Calculated properties

formula	space group	theory	isochoric heat capacity CV at T = 50 K [J/(mol K)]	isochoric heat capacity CV at T = 100 K [J/(mol K)]	isochoric heat capacity CV at T = 200 K [J/(mol K)]	isochoric heat capacity CV at T = 298 K [J/(mol K)]	isochoric heat capacity CV at T = 600 K [J/(mol K)]	isochoric heat capacity CV at T = 1000 K [J/(mol K)]	expt.
monoclinic Ba5 I3 P5	C2/m	r2SCAN+rVV10	160	242	291	307	320	322	-
tetragonal Al1 Cu2 Ga1 Se4	I4̄2m	r2SCAN	63.2	124.8	172.8	186.4	196.0	198.4	-
monoclinic Ag3 F8	P2₁/c	r2SCAN	64	129	202	234	263	270	-
cubic Cr4 Ga1 Ni1 Se8	F4̄3m	r2SCAN	84	207	300	326	343	347	-
triclinic F6 Pt1 Rh1	P1̄	r2SCAN	30.4	75.2	135.2	163.2	188.8	195.2	-
L21 Co₂MnAl	-	r2SCAN	8.4	39.2	75.2	87.6	96.4	98.4	-
monoclinic tricalcium disilicate (Ca₃Si₂O₇)	P2₁/c	r2SCAN	26	86	167	211	268	287	heat capacity = 51.066 cal/(mol K) (rankinite, 298 K)
monoclinic Fe2 O7 V2	C2/m	r2SCAN+U	38	96	169	208	252	265	-